Compound  Symmetry  System  Functional  Remark  Result
Y3Ga4Al4  Immm  -  r2SCAN  -  energy above the convex hull 85 meV atom⁻¹; atomisation energy per atom 3.97 eV/atom; electronic DOS g(E_F) 0.38 per eV per atom; unrenormalized Sommerfeld coefficient γ_0 9.8 mJ/(mol K²); calculated density 4.97 g/cm^3
EuMoO4Br  P-1  -  r2SCAN  -  energy above the convex hull 0.0 meV atom⁻¹; atomisation energy per atom 5.34 eV/atom; electronic DOS g(E_F) 0.36 per eV per atom; unrenormalized Sommerfeld coefficient γ_0 5.95 mJ/(mol K²); calculated density 5.00 g/cm^3
Li2SrP2  I4/mmm  element: Sr  a learned potential, harmonic, on a structure that the potential relaxed and DFT didn't  -  edge ratio ν_high/ν_low of the lowest-lying vibrational band gap predicted by an ML potential (1 for a gapless spectrum) 1.33; E_ZP (ML potential) 49.1 meV atom⁻¹; vibrational contribution to the entropy at T = 298 K (ML potential) 120.5 J/(mol K); centroid of the Sr partial VDOS from a machine-learned force field (MLFF) 114 1/cm; √⟨u²⟩ per Cartesian direction for Sr at T = 298 K (machine-learned force field) 0.091 Å
amorphous Si15Ge12Se73  -  -  r²SCAN+rVV10  a learned potential made the glass  phonon contribution to the entropy at room temperature 4.57 k_B per atom; phonon zero-point energy 33.2 meV atom⁻¹
Rh2Co  C2/m  -  PBEsol+DMFT  -  electronic specific-heat coefficient γ 28.038 mJ/(mol K²)
SrCoPdGa  P2_1/m  2 + 2 superlattice  PBEsol+DMFT  -  electronic specific-heat coefficient γ 37.876 mJ/(mol K²)
CaHf5N6  C2/m  -  r2SCAN  -  energy above the convex hull 28 meV atom⁻¹; atomisation energy per atom 7.08 eV/atom; electronic DOS g(E_F) 0.24 per eV per atom; unrenormalized Sommerfeld coefficient γ_0 6.7 mJ/(mol K²); calculated density 11.84 g/cm^3; formation energy with SOC -1.857 eV/atom
Ca2AgAu6  P-3m1  -  r2SCAN  -  energy above the convex hull 58 meV atom⁻¹; atomisation energy per atom 3.56 eV/atom; electronic DOS g(E_F) 0.46 per eV per atom; unrenormalized Sommerfeld coefficient γ_0 9.63 mJ/(mol K²); calculated density 12.15 g/cm^3; formation energy with SOC -0.499 eV/atom
W6Mo5Fe  P-1  -  r2SCAN  -  energy above the convex hull 64 meV atom⁻¹; atomisation energy per atom 6.66 eV/atom; electronic DOS g(E_F) 0.41 per eV per atom; unrenormalized Sommerfeld coefficient γ_0 11.8 mJ/(mol K²); calculated density 14.59 g/cm^3; formation energy with SOC 0.065 eV/atom
AgAlSiTe4  I-4  -  r²SCAN+rVV10  -  constant-volume heat capacity (Cv, 50 K) 75.6 J/(mol K); constant-volume heat capacity (Cv, 100 K) 118.3 J/(mol K); constant-volume heat capacity (Cv, 200 K) 151.9 J/(mol K); constant-volume heat capacity (Cv, 298 K) 163.1 J/(mol K); constant-volume heat capacity (Cv, 600 K) 171.5 J/(mol K); constant-volume heat capacity (Cv, 1000 K) 173.6 J/(mol K)
Ru4C2SSe  P-6m2  -  PBEsol+DMFT  -  electronic specific-heat coefficient γ 15.448 mJ/(mol K²)
amorphous Zr-Ni (34 at.% Ni, balance Zr)  -  -  r2SCAN  a learned potential made the glass  electronic DOS g(E_F) 0.97 per eV per atom; bare band specific-heat coefficient γ_b 2.8 ×10⁻⁴ k_B/K per atom